DFT results

- BaTe4O9 in C2/c: revPBE unit-cell volume 2167 Å³, number of formula units Z 8
- TiNbO2 in R-3m: r²SCAN+U unit cell volume (hexagonal axes) 427.3 Å³, number of formula units Z 9
- Zn2LaSbO6 in R-3: MACE-MPA-0 (machine-learned potential) volume of the unit cell (hexagonal axes) 419.4 Å³, number of atoms in the cell 30
- MoTeO6 in P2_1: r²SCAN+U cell volume 193.4 Å³, number of formula units Z 2, volume per atom 12.09 Å³
- PdFe5B2 in Immm: DFT-PBEsol unit cell volume 163.7 Å³, number of atoms in the cell 16, volume per atom 10.23 Å³
- L12 ScRh3: DFT-r2SCAN volume of the unit cell (Z = 1) 59.12 Å³, volume per atom 14.78 Å³
- YNiAu4 in F-43m: DFT (LDA) volume of the unit cell 430.9 Å³, number of formula units Z 4
- Pt3TeSe3S2 in Cm: r²SCAN+D3(BJ) volume of the conventional unit cell 380.9 Å³, number of atoms in the cell 18, volume per atom 21.16 Å³
- ordered In0.5Ga0.5P in R-3m: vdW-DF-cx conventional cell volume (hexagonal axes, 12 atoms) 229.6 Å³
- Pt3Fe in P4/mmm: DFT-PBE cell volume V (Z = 1) 59.50 Å³, volume per atom 14.88 Å³
- gray selenium: DFT-PBEsol (remark: doubtful: it relaxed to a cell whose proportions differ from the given one's by over 8%) unit-cell volume (3 atoms) 71.65 Å³
- RuWN in P4/nmm: DFT-r2SCAN unit cell volume (6 atoms) 69.36 Å³
- B20 cobalt monosilicide: WC cell volume V (8 atoms) 84.68 Å³
- Au3VSe4 in P-43m: DFT-PBEsol unit-cell volume (8 atoms) 210.1 Å³, volume per atom 26.27 Å³
- HfTiN2O in I4mm: PET-OMAD-S (machine-learned potential) conventional cell volume (10 atoms) 154.4 Å³
- Ti4NiZn in P4/mmm: DFT-PBEsol unit cell volume 89.39 Å³, number of atoms in the cell 6, volume per atom 14.90 Å³
- Ga4B2N3Sb3 in Cm: DFT-PBEsol unit cell volume 394.0 Å³, number of formula units Z 2
- Cs3NdPm2S6 in C2/m: r²SCAN+rVV10 unit-cell volume (24 atoms) 733.0 Å³
- Nb3VS12 in P1: rev-vdW-DF2 unit cell volume 298.1 Å³, number of atoms in the cell 16
- YAlN2 in Pmc2_1: DFT-r2SCAN unit-cell volume 110.7 Å³, number of atoms in the cell 8, volume per atom 13.84 Å³
- Ag3Al5 in P4/mmm: EAM (force field) conventional cell volume 133.8 Å³, number of formula units Z 1
- Ba2SrS3 in Immm: PET-MAD-S 1.6 (machine-learned potential) unit cell volume (Z = 2) 375.2 Å³
- LuRuB in P-62m: PET-MAD-S 1.6 (machine-learned potential) unit cell volume 126.3 Å³, number of formula units Z 3
- AgZn2GaS4 in Fmm2: DFT-HSE06 conventional cell volume 664.9 Å³, number of atoms in the cell 32